Simulation summary

With a learned potential, we obtain for Cu2TmLiO4 (P-1) an energy difference E_alt − E_crystal for the most stable alternative structure found by a search (both relaxed solely with a machine-learning potential) of -11 meV per atom.
With a learned potential, we obtain for Cu2O2Cl (P2_1/m) an energy difference E_alt − E_crystal for the most stable alternative structure found by a search (both relaxed solely with a machine-learning potential) of -32 meV per atom.